DFT results

Mn16O31 [Fmm2] was studied in r²SCAN+U, where its volume of the unit cell equals 1794 Å³ and its number of atoms in the cell equals 188. Within r²SCAN+rVV10, Ba5Ga4Se10 [Fmm2] is found to have a volume of the conventional unit cell (76 atoms) of 2151 Å³ and a volume per atom of 28.30 Å³.